Calculations on a (100) slab of YVO₃ (space group Pnma, orthorhombic) (8.4 Å slab) with DFT-r2SCAN yield a surface ionization energy of 3.61 eV.